crystal, method, remark, work of separation (WoS) [J/m^2]
cubic CoAl(110) on cubic Sc₂O₃(110), r²SCAN+rVV10, this method failed a lab check: work of separation, 1.25